| crystal | symmetry | case | functional | tensile surface stress averaged over directions [N/m] |
|---|---|---|---|---|
| melilite-type V2ZnNa2O7 (100) surface | - | outermost layer NaO, subsurface VO | r2SCAN meta-GGA | 0.2 |
| NbSr2O3N (100) surface | No. 63 | outermost layer O, subsurface Sr | r2SCAN meta-GGA | 0.7 |
| GaTh2 (101) surface | No. 140 | outermost layer Th, subsurface Ga | r2SCAN meta-GGA | 1.5 |
| Cu6Sr2P5 (101) surface | No. 139 | outermost layer Cu, subsurface P, P, Cu and Sr | r2SCAN meta-GGA | 1.5 |